First-principles data

| compound | symmetry | method | net moment [μB/formula unit] |
|---|---|---|---|
| monoclinic YRa5O6 | #12 | r²SCAN | 0.00 |
| monoclinic Fe2NaKBr6 | #15 | r²SCAN+U+rVV10 | 0.00 |
| orthorhombic Hf2CdSrO6 | #31 | r²SCAN | 0.00 |
| orthorhombic NaKTe | #62 | r²SCAN+rVV10 | 0.00 |